{"formula": "ordered ZnSe₀.₂Te₀.₈", "sg": "No. 82", "xc": "DFT-PBEsol", "conventional cell volume (20 atoms) [Å³]": 535.0}
{"formula": "ZnWO₄ (zinc tungsten oxide)", "sg": "No. 13", "xc": "DFT-r2SCAN", "conventional cell volume [Å³]": 131.5, "number of formula units Z": 2}
{"formula": "PdO (palladium oxide)", "sg": "No. 225", "xc": "DFT-r2SCAN", "conventional cell volume (Z = 4) [Å³]": 91.68}
{"formula": "Zr₄Ir₂Co intermetallic", "sg": "No. 166", "xc": "DFT-PBEsol", "conventional cell volume (hexagonal axes) [Å³]": 393.5, "number of atoms in the cell": 21, "volume per atom [Å³]": 18.74}
{"formula": "1212-type Cu₂CaSr₂TlO₇", "xc": "DFT-r2SCAN", "conventional cell volume (13 atoms) [Å³]": 169.3}
{"formula": "AsF3", "sg": "P63/mmc", "xc": "DFT-PBEsol", "conventional cell volume (Z = 2) [Å³]": 83.37, "volume per atom [Å³]": 10.42}
{"formula": "Ti₂MoSSe₅", "sg": "No. 156", "xc": "r2SCAN+rVV10", "conventional cell volume (9 atoms) [Å³]": 188.7}
{"formula": "ordered Ba₀.₇₅Sr₀.₂₅B₆", "sg": "No. 123", "xc": "DFT-r2SCAN", "conventional cell volume (28 atoms) [Å³]": 306.6}
{"formula": "Nd₂O₂S", "sg": "No. 164", "xc": "MACE-MPA-0 (machine-learned potential)", "conventional cell volume (Z = 1) [Å³]": 93.30, "volume per atom [Å³]": 18.66}
{"formula": "rhombohedral AlLaO₃", "xc": "rev-vdW-DF2", "conventional cell volume (hexagonal axes, Z = 6) [Å³]": 329.1}
{"formula": "Ga₃Al₂Bi₅ intermetallic", "sg": "No. 119", "xc": "DFT-HSE06", "conventional cell volume [Å³]": 641.7, "number of formula units Z": 2}
{"formula": "ordered Cd₀.₅Mg₀.₅Se", "sg": "No. 156", "xc": "DFT (LDA)", "conventional cell volume (16 atoms) [Å³]": 421.8, "volume per atom [Å³]": 26.36}
{"formula": "C₈H₆ClNO₄", "sg": "No. 2", "xc": "r2SCAN+rVV10", "conventional cell volume (40 atoms) [Å³]": 413.6}
{"formula": "TbHoIn₂O₆ (terbium holmium indium oxide)", "sg": "No. 26", "xc": "DFT-r2SCAN", "conventional cell volume [Å³]": 258.0, "number of formula units Z": 2, "volume per atom [Å³]": 12.90}
{"formula": "ZrCaGe₂Si₂", "sg": "No. 44", "xc": "DFT-PBE", "conventional cell volume [Å³]": 244.2, "number of atoms in the cell": 12}
{"formula": "VAlO₃ (vanadium aluminum oxide)", "sg": "No. 194", "xc": "DFT-r2SCAN", "conventional cell volume (10 atoms) [Å³]": 97.08}
{"formula": "Ga₂SeTe₂", "sg": "No. 166", "xc": "DFT (LDA)", "conventional cell volume (hexagonal axes) [Å³]": 361.6, "number of formula units Z": 3}
{"formula": "BaNd₂CoO₅ (barium neodymium cobalt oxide)", "sg": "No. 71", "xc": "DFT-HSE06", "conventional cell volume [Å³]": 268.6, "number of atoms in the cell": 18}
{"formula": "Zr4N3", "sg": "I4/mmm", "xc": "DFT-r2SCAN", "conventional cell volume [Å³]": 194.0, "number of atoms in the cell": 14}
{"formula": "YbCd₆ intermetallic", "sg": "No. 197", "xc": "revPBE+D3", "conventional cell volume (168 atoms) [Å³]": 3666}
{"formula": "Ag₄Ga₃CrS₈O₃₂", "sg": "No. 12", "xc": "r2SCANh", "conventional cell volume (Z = 2) [Å³]": 1184}
{"formula": "Mg₃MoN₄ (magnesium molybdenum nitride)", "sg": "No. 12", "xc": "DFT-r2SCAN", "conventional cell volume (Z = 4) [Å³]": 333.8, "volume per atom [Å³]": 10.43}
{"formula": "rock-salt NbC", "xc": "SCAN", "conventional cell volume (Z = 4) [Å³]": 89.55}
{"formula": "In5AlAs4Sb2", "sg": "P3m1", "xc": "DFT-r2SCAN", "conventional cell volume [Å³]": 356.2, "number of formula units Z": 1, "volume per atom [Å³]": 29.68}